Simulation summary

At the DFT-r2SCAN level, TeO3 (Pnna) shows a unit cell volume of 207.2 Å³ and a number of formula units Z of 4.
At the DFT-HSE06 level, NbTaO4 (C2/m, no. 12) shows a cell volume V of 323.3 Å³ and a number of formula units Z of 4.